Within DFT (r2SCAN), RhMnAs (space group P-62m, #189) is found to have a photon-energy span of the hyperbolic band of 0.00 eV, a C* (CIE L*C*h) of 1, a L* value of 75, a CIE a* of 1, a b* value of 0.0 and a lowest principal plasma energy of 2.32 eV. Within DFT (r2SCAN), CaGaN (space group P4/nmm) is found to have a photon-energy span of the hyperbolic band of 0.70 eV, a C* (CIE L*C*h) of 18, a L* value of 64, a CIE a* of 12, a b* value of 13 and a lowest principal plasma energy of 1.92 eV. Within DFT (r2SCAN), AlMg4Sc3 (space group Immm, #71) is found to have a photon-energy span of the hyperbolic band of 0.00 eV, a C* (CIE L*C*h) of 7, a L* value of 85, a CIE a* of -2, a b* value of 7 and a lowest principal plasma energy of 2.80 eV. Within DFT (r2SCAN), Cu2Pt7Ac3 (space group R-3m, #166) is found to have a photon-energy span of the hyperbolic band of 0.00 eV, a C* (CIE L*C*h) of 5, a L* value of 80, a CIE a* of -1, a b* value of 5 and a lowest principal plasma energy of 2.83 eV. Zr5C4Cl2 (space group P-3m1, #164) was studied in DFT (r2SCAN), where its photon-energy span of the hyperbolic band equals 0.00 eV, its C* (CIE L*C*h) equals 14, its L* value equals 63, its CIE a* equals -11, its b* value equals -8 and its lowest principal plasma energy equals 0.99 eV. Within DFT (r2SCAN), SnInSb (space group Imm2, #44) is found to have a photon-energy span of the hyperbolic band of 0.00 eV, a C* (CIE L*C*h) of 0.0, a L* value of 90.3, a CIE a* of 0.00, a b* value of 0.0 and a lowest principal plasma energy of 6.91 eV. Within r²SCAN+rVV10, Sc4SbTe4 (space group C2/m, #12) is found to have a photon-energy span of the hyperbolic band of 0.00 eV, a C* (CIE L*C*h) of 1, a L* value of 67, a CIE a* of -1, a b* value of 0.0 and a lowest principal plasma energy of 2.37 eV. Within DFT (r2SCAN), CdRe2Ti3 (space group P4/mmm, #123) is found to have a photon-energy span of the hyperbolic band of 0.00 eV, a C* (CIE L*C*h) of 5, a L* value of 80, a CIE a* of -1, a b* value of 5 and a lowest principal plasma energy of 3.13 eV.